Within DFT (r2SCAN), AgS2V [P-6m2, No. 187] is found to have an effective hole mass parallel to the ab plane of 1.6 m0 and a m*h,∥c of 2.1 m0.
Cr8NiPd [Cmmm, No. 65] was studied in MACE-MPA-0 (machine-learned potential) (remark: doubtful: the cell is unstable against strain in DFT), where its bulk elastic modulus equals 184 GPa.
Within r2SCAN+rVV10, Ba2YInSe5 [Cmc21] (at 600 K) is found to have a cubic anharmonic force as a percentage of the harmonic force at classical thermal displacements of 30, a percent 4-phonon contribution to τ⁻¹ of heat-carrying phonons of 12 and a Wigner coherence term as a percentage of total κL of 20.
Within r2SCAN with spin–orbit coupling, aluminum oxide hydroxide (AlO(OH)) [Pmn2_1, No. 31] is found to have a spin splitting ΔEVB of 6 meV and a magnitude of the conduction-band spin splitting of 0.00 meV.
CaMnO6Si2 [R-3, No. 148] (-3% uniaxial strain along [11-20]) was studied in DFT (r2SCAN) (remark: without LO-TO splitting), where its highest-frequency Γ mode without LO–TO splitting equals 1091 cm⁻¹.
Within r2SCAN+rVV10 shifted to the HSE06 gap, C4H3N5O3 [P2_1/c, No. 14] is found to have a static refractive index n(0) of 1.99, a high-frequency dielectric constant ε∞ of 3.95, a refractive index at 589 nm of 2.24, a long-wavelength birefringence of 0.618, a birefringence (λ = 589 nm) of 1.051 and a direct-transition absorption onset at α = 1 × 10⁴ cm⁻¹ of 2.53 eV.
Within PET-OMat-S (machine-learned potential), CoMoSe4 [P2/c, No. 13] is found to have a wavenumber of the lowest-lying optical phonon at the Brillouin zone centre (negative if imaginary) of 95.21 cm⁻¹.
Within DFT (r2SCAN), S4SrY2 [I-42d, No. 122] is found to have a zz component of the S electric-field-gradient tensor in its principal axis system of 2.44 ×10²¹ V/m², an asymmetry parameter η of the S EFG tensor of 0.66, an unsigned quadrupole coupling constant (QCC) of S of 4.10 MHz and a highest S NQR frequency of 2.19 MHz.